First-principles data

Calculations on ZnAg<sub>3</sub> intermetallic (space group Pmmm, orthorhombic) with PBEsol yield a volume of the unit cell of 63.98 Å³ and a number of formula units Z of 1.

With rVV10, we obtain for TiZrTaSe<sub>6</sub> (titanium zirconium tantalum selenide) (space group P3m1, trigonal) a unit-cell volume of 213.3 Å³, a number of formula units Z of 1 and a volume per atom of 23.70 Å³.

Calculations on CsRbNiO2 (space group Cmcm) with BEEF-vdW yield a cell volume V of 530.3 Å³ and a number of formula units Z of 4.

Calculations on Nb<sub>2</sub>S<sub>5</sub> (niobium sulfide) (space group C2/c, monoclinic) with PBEsol yield a unit cell volume of 567.0 Å³ and a number of atoms in the cell of 28.

Calculations on cubic SiSr<sub>2</sub> (space group Fm-3m, cubic) with r²SCAN yield a unit cell volume (Z = 4) of 443.4 Å³.

Calculations on Si5C (space group P2/m) with GFN1-xTB (tight binding) yield a unit-cell volume of 214.6 Å³ and a number of atoms in the cell of 12.

Calculations on Hf<sub>3</sub>S<sub>4</sub>Se<sub>4</sub>Zr (space group P3m1, trigonal) with PBE+D3(BJ) yield a unit cell volume (12 atoms) of 275.1 Å³ and a volume per atom of 22.93 Å³.

With PBE, we obtain for BaPbTi2O6 (space group I4mm) a unit-cell volume of 284.6 Å³ and a number of atoms in the cell of 20.

Calculations on TaNb2N3 (space group R32) with PBEsol yield a conventional cell volume (hexagonal axes) of 191.7 Å³ and a number of atoms in the cell of 18.

With r2SCAN+rVV10, we obtain for NbPdTe5 (space group Cmcm) a unit-cell volume (Z = 4) of 784.0 Å³.

Calculations on gamma AlTi with r²SCAN yield a unit cell volume of 32.18 Å³, a number of atoms in the cell of 2 and a volume per atom of 16.09 Å³.

With r2SCAN+U, we obtain for Li<sub>5</sub>Mn<sub>3</sub>O<sub>8</sub> (lithium manganese oxide) (space group P1, triclinic) a unit-cell volume (Z = 1) of 134.4 Å³.

Calculations on Ruddlesden–Popper Cl<sub>2</sub>Cs<sub>2</sub>I<sub>2</sub>Pb with HSE06 yield a unit cell volume (14 atoms) of 634.5 Å³.

Calculations on HgCdSe<sub>2</sub> (mercury cadmium selenide) (space group Cm, monoclinic) with Stillinger-Weber (force field) yield a conventional cell volume of 446.6 Å³ and a number of formula units Z of 4.

Calculations on As<sub>2</sub>BaO<sub>11</sub>Ta<sub>2</sub> (space group R-3c, rhombohedral) with r²SCAN yield a unit cell volume (hexagonal axes) of 1402 Å³ and a number of formula units Z of 6.

With r²SCAN, we obtain for La4AlSi (space group R3m) a conventional cell volume (hexagonal axes) of 2241 Å³, a number of formula units Z of 12 and a volume per atom of 31.12 Å³.